According to HSE06+D3, ordered InSeBr₀.₅I₀.₅ (No. 8) has a mean bond length between the Se site and its 3 nearest neighbours of 2.643 Å.